formula & space group & case & theory & result \\
\hline
LaCoSeO6 & P312 & - & r2SCAN+U & maximum e33 over all directions 0.26 C/m²; longitudinal d_max 2.6 pC/N; largest piezoelectric shear constant d 6.2 pC/N; hydrostatic d coefficient magnitude 0.0 pC/N; max. longitudinal piezo voltage constant g 19.3 mV m/N; maximum k_t² 0.2 % \\
TiSn9O20 & C2/m, #12 & neutral Va_Ti, μ_Ti at the Ti-rich limit & DFT (r2SCAN) & net magnetic moment change Δμ 0.0 μB \\